| crystal | space group | method | remark | result |
|---|---|---|---|---|
| Sc4GaTeSe2 | P2/m | DFT (r2SCAN) | - | elastic constant C$_{46}$ 18.6 GPa |
| monoclinic Cu$_6$AuZn$_2$ | No. 12 | DFT (r2SCAN) | - | elastic constant C$_{11}$ 204 GPa; elastic constant C$_{12}$ 138 GPa; elastic constant C$_{13}$ 109 GPa; elastic constant C$_{22}$ 173 GPa; elastic constant C$_{23}$ 140 GPa; elastic constant C$_{33}$ 194 GPa |
| trigonal BaCaAg$_2$Zn$_2$ | No. 164 | DFT (r2SCAN) | - | elastic constant C$_{11}$ 66.6 GPa; elastic constant C$_{12}$ 41.6 GPa; elastic constant C$_{13}$ 32.3 GPa; elastic constant C$_{33}$ 41.2 GPa; elastic constant C$_{44}$ 9.8 GPa; elastic constant C$_{14}$ 0.2 GPa |
| orthorhombic Ba$_3$InAlSn$_2$ | No. 44 | DFT (r2SCAN) | - | elastic constant C$_{44}$ 16.7 GPa; elastic constant C$_{55}$ 15.9 GPa; elastic constant C$_{66}$ 28.1 GPa |
| orthorhombic strontium magnesium fluoride | No. 63 | DFT (r2SCAN) | - | elastic constant C$_{44}$ 17.0 GPa; elastic constant C$_{55}$ 60.9 GPa; elastic constant C$_{66}$ 25.4 GPa |
| tetragonal CaCoF$_4$ | No. 140 | r2SCAN+U | elastically unstable | elastic constant C$_{11}$ 134 GPa; elastic constant C$_{12}$ 28.3 GPa; elastic constant C$_{13}$ 41.7 GPa; elastic constant C$_{33}$ 179 GPa; elastic constant C$_{44}$ -15.1 GPa; elastic constant C$_{66}$ 35.3 GPa |
| orthorhombic HfPtSi | No. 62 | DFT (r2SCAN) | - | elastic constant C$_{44}$ 119 GPa; elastic constant C$_{55}$ 118 GPa; elastic constant C$_{66}$ 125 GPa |
| orthorhombic MgNi$_2$Ir | No. 65 | DFT (r2SCAN) | - | elastic constant C$_{11}$ 296 GPa; elastic constant C$_{12}$ 186 GPa; elastic constant C$_{13}$ 99.2 GPa; elastic constant C$_{22}$ 242 GPa; elastic constant C$_{23}$ 158 GPa; elastic constant C$_{33}$ 343 GPa |
| trigonal Sn$_3$Te$_2$Se | No. 164 | r2SCAN+rVV10 | - | elastic constant C$_{11}$ 91.0 GPa; elastic constant C$_{12}$ 22.3 GPa; elastic constant C$_{13}$ 37.0 GPa; elastic constant C$_{33}$ 72.8 GPa; elastic constant C$_{44}$ 51.3 GPa; elastic constant C$_{14}$ 22.4 GPa |
| triclinic BaAg$_2$SiTeS$_3$ | No. 1 | r2SCAN+rVV10 | - | elastic constant C$_{11}$ 65.7 GPa; elastic constant C$_{12}$ 32.6 GPa; elastic constant C$_{13}$ 36.0 GPa; elastic constant C$_{22}$ 49.3 GPa; elastic constant C$_{23}$ 21.7 GPa; elastic constant C$_{33}$ 73.0 GPa |
| orthorhombic ordered Hf$_{1.5}$Zr$_{0.5}$Ga | No. 42 | DFT (r2SCAN) | - | elastic constant C$_{44}$ 51.2 GPa; elastic constant C$_{55}$ 91.5 GPa; elastic constant C$_{66}$ 95.1 GPa |
| tetragonal Y$_3$NiRu$_2$ | No. 123 | DFT (r2SCAN) | - | elastic constant C$_{11}$ 204 GPa; elastic constant C$_{12}$ 60.9 GPa; elastic constant C$_{13}$ 62.9 GPa; elastic constant C$_{33}$ 190 GPa; elastic constant C$_{44}$ 38.3 GPa; elastic constant C$_{66}$ 39.9 GPa |
| NiSbAs | Pmn21 | DFT (r2SCAN) | - | elastic constant C$_{11}$ 162 GPa; elastic constant C$_{12}$ 103 GPa; elastic constant C$_{13}$ 50.2 GPa; elastic constant C$_{22}$ 147 GPa; elastic constant C$_{23}$ 65.4 GPa; elastic constant C$_{33}$ 234 GPa |
| tetragonal Mg$_5$PdIn$_4$ | No. 123 | DFT (r2SCAN) | - | elastic constant C$_{11}$ 78.4 GPa; elastic constant C$_{12}$ 35.2 GPa; elastic constant C$_{13}$ 47.0 GPa; elastic constant C$_{33}$ 63.9 GPa; elastic constant C$_{44}$ 16.3 GPa; elastic constant C$_{66}$ 32.0 GPa |
| monoclinic CaFe$_2$Si$_4$O$_{12}$ | No. 5 | r2SCAN+U | - | elastic constant C$_{44}$ 65.8 GPa; elastic constant C$_{55}$ 56.8 GPa; elastic constant C$_{66}$ 73.5 GPa; elastic constant C$_{15}$ 15.5 GPa; elastic constant C$_{25}$ 10.5 GPa; elastic constant C$_{35}$ 8.3 GPa |
| orthorhombic Ca$_2$PdAuAl$_4$ | No. 38 | DFT (r2SCAN) | - | elastic constant C$_{44}$ 39.3 GPa; elastic constant C$_{55}$ 37.4 GPa; elastic constant C$_{66}$ 71.4 GPa |
| triclinic CuVF$_6$ | No. 2 | DFT (r2SCAN) | - | elastic constant C$_{24}$ 4.5 GPa; elastic constant C$_{25}$ 5.1 GPa; elastic constant C$_{26}$ 2.6 GPa; elastic constant C$_{34}$ -20.7 GPa; elastic constant C$_{35}$ -6.7 GPa; elastic constant C$_{36}$ 4.1 GPa |
| Sr2Zn2Sb3 | C2/m | r2SCAN+rVV10 | - | elastic constant C$_{46}$ -3.5 GPa |
| monoclinic Zn$_2$CrF$_6$ | No. 14 | r2SCAN+U | - | elastic constant C$_{46}$ 2.1 GPa |
| V2Cr6Mn | C2/m | DFT (r2SCAN) | - | elastic constant C$_{46}$ 1.8 GPa |
| tetragonal Ni$_8$Au | No. 139 | DFT (r2SCAN) | - | elastic constant C$_{11}$ 335 GPa; elastic constant C$_{12}$ 114 GPa; elastic constant C$_{13}$ 167 GPa; elastic constant C$_{33}$ 286 GPa; elastic constant C$_{44}$ 117 GPa; elastic constant C$_{66}$ 61.0 GPa |
| orthorhombic LaRu$_2$IrB$_2$ | No. 65 | DFT (r2SCAN) | - | elastic constant C$_{44}$ 89.9 GPa; elastic constant C$_{55}$ 114 GPa; elastic constant C$_{66}$ 130 GPa |
| triclinic Sr$_4$PbPt$_4$O$_{11}$ | No. 2 | DFT (r2SCAN) | - | elastic constant C$_{11}$ 211 GPa; elastic constant C$_{12}$ 61.5 GPa; elastic constant C$_{13}$ 62.0 GPa; elastic constant C$_{22}$ 156 GPa; elastic constant C$_{23}$ 56.1 GPa; elastic constant C$_{33}$ 151 GPa |
| orthorhombic Ca$_3$GaP$_3$ | No. 62 | DFT (r2SCAN) | - | elastic constant C$_{44}$ 40.5 GPa; elastic constant C$_{55}$ 37.1 GPa; elastic constant C$_{66}$ 36.0 GPa |